DFT results

At the RPBE level, the (10-12) surface of DyCuSi (space group P63/mmc) shows an adsorption energy of whole NH3 in RPBE of -0.77 eV.